DFT results

compound & space group & theory & remark & result \\
\hline
Gd₂CoGa₈ & P4/mmm, tetragonal & DFT (r2SCAN) & - & unit-cell volume (11 atoms) 197.2 Å³; volume per atom 17.93 Å³ \\
Ba₂Mg₃O₅ & Cmcm, orthorhombic & DFT (r2SCAN) & - & unit-cell volume (160 atoms) 2315 Å³ \\
Zn₇Ge(SH)₈Cl₈ & P1, triclinic & DFT (r2SCAN) & - & unit-cell volume 676.5 Å³; number of formula units Z 1; volume per atom 21.14 Å³ \\
cubic perovskite CaCrO₃ & - & DFT (r2SCAN) & not the ground state & unit-cell volume 52.78 Å³; number of formula units Z 1; volume per atom 10.56 Å³ \\
CuAgCdSnSe4 & I-4 & LDA+U & - & unit-cell volume (16 atoms) 396.6 Å³ \\
HgCdTe2 & I-42d & DFT (r2SCAN) & - & unit-cell volume (16 atoms) 565.9 Å³ \\
BaCo₂O₄ & Pmmn, orthorhombic & r²SCAN+U & - & unit-cell volume (28 atoms) 345.2 Å³ \\
AgCu2F6 & C2/m & DFT (r2SCAN) & - & unit-cell volume 229.5 Å³; number of atoms in the cell 18 \\
Ag3PdZn2Si4 & C2 & PET-OMAD-S (machine-learned potential) & - & unit-cell volume 338.8 Å³; number of atoms in the cell 20 \\
3R-niobium disulfide & - & rVV10 & - & unit-cell volume (hexagonal axes, 9 atoms) 180.2 Å³ \\
CsScFe₂F₁₀ & Pmma, orthorhombic & PBE+U & - & unit-cell volume 404.6 Å³; number of formula units Z 2; volume per atom 14.45 Å³ \\
AgIn & P4/mmm & DFT (LDA) & - & unit-cell volume 38.48 Å³; number of atoms in the cell 2; volume per atom 19.24 Å³ \\
InHgO & Cmme, orthorhombic & PBE+D3 & - & unit-cell volume (12 atoms) 260.7 Å³; volume per atom 21.73 Å³ \\
Ga3AlBN5 & R3m & PET-OMAD-S (machine-learned potential) & - & unit-cell volume (hexagonal axes) 303.2 Å³; number of atoms in the cell 30; volume per atom 10.11 Å³ \\
V2FeNi5 & Cmmm & MACE-MPA-0 (machine-learned potential) & - & unit-cell volume (16 atoms) 181.2 Å³ \\
Mg₂(SO₃)(SO₄) & P-1, triclinic & DFT (r2SCAN) & - & unit-cell volume (22 atoms) 282.7 Å³; volume per atom 12.85 Å³ \\
MgBeZn₂O₄ & I-42m, tetragonal & DFT (r2SCAN) & - & unit-cell volume (16 atoms) 165.9 Å³; volume per atom 10.37 Å³ \\
SnMoS₃Te & P3m1, trigonal & r²SCAN+D3(BJ) & - & unit-cell volume 138.9 Å³; number of formula units Z 1 \\
NiPtO₄ & P-3m1, trigonal & r²SCAN+rVV10 & - & unit-cell volume (Z = 3) 191.2 Å³ \\
MoPt₃ & P6₃/mmc, hexagonal & DFT-PBEsol & - & unit-cell volume 120.0 Å³; number of atoms in the cell 8; volume per atom 15.00 Å³ \\
In₂BAl₂P₅ & I-4m2, tetragonal & DFT (r2SCAN) & - & unit-cell volume (20 atoms) 410.0 Å³; volume per atom 20.50 Å³ \\
γ-LiFeO2 & I41/amd & r²SCAN+U & - & unit-cell volume (Z = 4) 143.2 Å³ \\
Mn₃Fe₂Pt₃ & R-3m, rhombohedral & DFT (r2SCAN) & - & unit-cell volume (hexagonal axes, Z = 3) 345.1 Å³; volume per atom 14.38 Å³ \\
RhPt & R-3m, rhombohedral & vdW-DF3-opt2 & - & unit-cell volume (hexagonal axes) 174.9 Å³; number of formula units Z 6; volume per atom 14.58 Å³ \\
chalcopyrite zinc germanium arsenide & I-42d, tetragonal & DFT-PBEsol & - & unit-cell volume (16 atoms) 359.0 Å³ \\
MgZrGa₂ & P4/mmm, tetragonal & DFT (LDA) & - & unit-cell volume (Z = 1) 67.91 Å³; volume per atom 16.98 Å³ \\
BaPt₂Al & R-3m, rhombohedral & DFT (r2SCAN) & - & unit-cell volume (hexagonal axes, 12 atoms) 282.2 Å³ \\
Ga₃AlSb₃N & Pmm2, orthorhombic & DFT-PBEsol & - & unit-cell volume 181.4 Å³; number of formula units Z 1 \\
TaSbO₅ & Cmmm, orthorhombic & PET-OMAD-S (machine-learned potential) & - & unit-cell volume (28 atoms) 519.8 Å³; volume per atom 18.57 Å³ \\
Ag₂MnGeO₄ & Pc, monoclinic & PBE+U & - & unit-cell volume 238.6 Å³; number of atoms in the cell 16 \\
BaBi & P-6m2, hexagonal & DFT-PBEsol & - & unit-cell volume 175.3 Å³; number of formula units Z 2 \\
Cu₂₄NbP₇Se₁₆S₁₆ & Cm, monoclinic & r²SCANh & - & unit-cell volume 2420 Å³; number of atoms in the cell 128 \\